We ran r2SCAN+rVV10 on C2H6BaN4O5 in P21/c, #14 and found that its electron occupation of the 5p subshell per barium atom is 6.0, its normalized first moment of the occupied Ba 5p projected density of states about the VBM is -9.58 eV, its electron occupation of the 2p subshell per carbon atom is 2.2, its normalized first moment of the occupied C 2p projected density of states about the VBM is -5.43 eV, its electron occupation of the 2p subshell per oxygen atom is 4.9 and its normalized first moment of the occupied O 2p projected density of states about the VBM is -3.00 eV.

When Ag3NpF8 in I4/mmm, #139 is calculated with r2SCAN+U, the worst-axis resistivity scaling figure of merit ρ0 × λ is 324 ×10⁻¹⁶ Ω m² and the spin polarization of the current is 100 %.

When Mg5VO6 in R-3m is calculated with HSE06, the calculated electronic band gap is 3.07 eV.

We ran HSE06+SOC on holes in BaMg2Se3 in Immm and found that its (S²σ/τ)_max at T = 300 K subject to abs(S) ≥ 100 μV/K is 3.1 ×10¹⁰ W/(m K² s).

We ran r2SCAN+U shifted to the HSE06 gap on CoMnB2O5 in P-1, #2 and found that its energy at which direct absorption first reaches 1 per micrometre is 4.44 eV, its calculated absorption onset relative to the band gap is 0.06 eV, its energy at which direct absorption first reaches 10 per micrometre is 5.64 eV, its α_direct at λ = 589 nm is 0.00 per μm and its maximum theoretical PV efficiency for a 0.5-micrometer-thick absorber (direct absorption only) is 0.0 %.

When La2Cu4Ga3Sn in P-4m2, #115 is calculated with r2SCAN, the cell volume per atom is 19.1 Å³ per atom.

When Ti3InO in Pm-3m is calculated with r2SCAN, the ħω_p (intraband, unscreened) is 3.89 eV, the lowest plasmon excitation energy is 8.40 eV, the percentage of solar radiation absorbed by an opaque slab is 45 %, the visible light transmission (VLT) through a 10 nm film is 19 % and the interband ε2 averaged over 800–2500 nm is 22.

We ran HSE06 on RbAlTi2O6 in C2/c, #15 and found that its calculated direct gap Eg^dir is 4.90 eV and its bandgap calculated with spin–orbit coupling (SOC) is 4.86 eV.

We ran r2SCAN on La2NiZn3Ga4 in P-4m2 and found that its shear modulus μ is 43.3 GPa, its Young's modulus E is 111 GPa, its Poisson's ratio ν is 0.28, its ρ is 7.10 g/cm³, its bulk modulus of elasticity is 85.6 GPa and its universal elastic anisotropy index is 0.17.

When Tl2Ti(BO3)2 in R-3m, #166 is calculated with r2SCAN+rVV10, the cell volume per atom is 13.2 Å³ per atom.

We ran r2SCAN on PdGeF6 in R-3, #148 and found that its density-of-states mass of conduction electrons is 21 mₑ, its conduction band effective density of states Nc at 300 K is 2.3e+21 cm⁻³, its spacing of the two lowest conduction bands in the spin channel of the CBM is 0.05 eV, its effective mass (holes) is 19 mₑ, its mdh* is 28 mₑ and its hole effective density of states (Nv) at 300 K is 3.7e+21 cm⁻³.

We ran r2SCAN on Ra2LaPtO6 in Fm-3m, #225 and found that its Bader partial charge averaged over Ra sites is 1.62 e, its Bader partial charge averaged over La sites is 2.06 e, its Bader partial charge averaged over Pt sites is 1.81 e and its Bader partial charge averaged over O sites is -1.18 e.

When LiIn2BiI6 in R3, #146 is calculated with HSE06, the ρ is 4.285 g/cm³, the average nearest-neighbour interatomic distance is 3.149 Å, the unit cell dimension a is 7.975 Å, the lattice constant c is 25.48 Å and the avg. NN distance at the Li site (6 neighbors) is 3.085 Å.

When Na2PbSiSe4 in I-42m, #121 is calculated with PBEsol, the reciprocal of the direction-averaged inverse hole effective mass is 0.392 mₑ and the median photon energy hν for optical transitions is 4.187 eV.

We ran r2SCAN+SOC on Cs2H3AsSeO8 in P-1, #2 and found that its valence-band spin splitting is 0.00 meV, its valence-band spin-splitting constant is 0.00 eV Å, its conduction band spin-splitting energy is 0.00 meV and its conduction-band spin-splitting coefficient α is 0.00 eV Å.

We ran r2SCAN+rVV10 with HSE06 band edges on an O-on-Se substitution in rocksalt PbSe (at the chemical potential limit most favorable to the defect) and found that its formation energy at the VBM for charge state 0 is 0.91 eV.

When PdGa6Al in C2/m, #12 is calculated with r2SCAN, the Bader partial charge averaged over Pd sites is -1.05 e, the Bader partial charge averaged over Ga sites is -0.06 e and the Bader partial charge averaged over Al sites is 1.44 e.

When V6Si5 in Ibam, #72 is calculated with r2SCAN, the plasma frequency is 2.17 eV, the square root of the mean-square Fermi velocity is 1.94 ×10⁵ m/s, the electrical resistivity times electron MFP is 22.2 ×10⁻¹⁶ Ω m², the lowest Drude plasma frequency is 1.75 eV, the maximum Drude plasma frequency is 2.43 eV and the resistivity × MFP along the best axis is 17.7 ×10⁻¹⁶ Ω m².

When Mn2Ta5 in I4/mmm, #139 is calculated with r2SCAN, the average DOS within approximately ±0.2 eV of the Fermi level is 0.973 states/eV per atom, the spin polarization around the Fermi energy is -11.33 % and the highest spin magnetic moment among all atomic sites is 3.426 Bohr magnetons.

When TaRuAs in F-43m, #216 is calculated with HSE06+SOC, the Seebeck coefficient S (undoped, DOS scattering, 900 K) is -609 uV/K.

When BiCr(PO4)2 in P-3m1, #164 is calculated with r2SCAN+U, the net magnetic moment μ is 0.00 μ_B/atom.

When Fe6IrPt5 in Immm, #71 is calculated with r2SCAN+SOC, the magnetic anisotropy energy density is 0.28 MJ/m³ and the magneto-crystalline anisotropy energy E_MCA is 0.049 meV per magnetic atom.

We ran r2SCAN on SrBeNpN3 in P21/m, #11 and found that its density-of-states mass of conduction electrons is 2.0 mₑ, its conduction band effective density of states Nc at 300 K is 7.2e+19 cm⁻³, its spacing of the two lowest conduction bands in the spin channel of the CBM is 0.26 eV, its effective mass (holes) is 44 mₑ, its mdh* is 32 mₑ and its hole effective density of states (Nv) at 300 K is 4.6e+21 cm⁻³.

We ran r2SCAN on YbNi4Tl in F-43m, #216 and found that its plasma frequency is 3.10 eV, its square root of the mean-square Fermi velocity is 2.65 ×10⁵ m/s, its electrical resistivity times electron MFP is 14.1 ×10⁻¹⁶ Ω m² and its spin polarization of the current is -13 %.